DFT results

r2SCAN gives V4ZnC2P (P-6m2) a formation energy of -0.61 eV atom⁻¹.
MS1 predicts that ZrTaNb (P3m1) has a formation energy of 0.09 eV atom⁻¹.
r2SCAN predicts that SrMg2Pd (Cmcm) has a formation energy of -0.45 eV atom⁻¹.
r2SCAN predicts that La2Mn3Ge5 (Ibam) has a formation energy of -0.52 eV atom⁻¹.
r²SCANh predicts that Ta2V4O9 (C2/c) has a formation energy of -2.82 eV atom⁻¹.
r²SCAN+rVV10 predicts that Cs2LiAsS4 (Fddd) has a formation energy of -1.05 eV atom⁻¹.
r2SCAN gives Hf12TiN7 (R-3) a formation energy of -1.32 eV atom⁻¹.
r2SCAN predicts that InTa2N2 (Amm2) has a formation energy of -0.52 eV atom⁻¹.
vdW-DF3-opt2 predicts that lanthanum tetraboride (LaB4) (P4/mbm) has a formation energy of -0.59 eV atom⁻¹.
r2SCAN gives Ti6FeSi2 (P-62m) a formation energy of -0.48 eV atom⁻¹.
r2SCAN predicts that Ta3Nb2Fe (Cmmm) (ferromagnetic) has a formation energy of 0.06 eV atom⁻¹.
PET-OMat-S (machine-learned potential) predicts that NaBaAs (F-43m) has a formation energy of -0.82 eV atom⁻¹.
r2SCAN predicts that ordered Mg1.5Zn0.5Pt (Pnma) has a formation energy of -0.69 eV atom⁻¹.
r2SCAN predicts that Ag2In8Ga (C2/m) has a formation energy of 0.02 eV atom⁻¹.
r2SCAN predicts that CsSc(SO4)2 (P-3m1) has a formation energy of -2.22 eV atom⁻¹. Measurements on CsSc(SO4)2 (phase not stated) find a formation enthalpy of -2592 kJ/mol.
r2SCAN gives LiCu2P2 (I4/mmm) a formation energy of -0.39 eV atom⁻¹.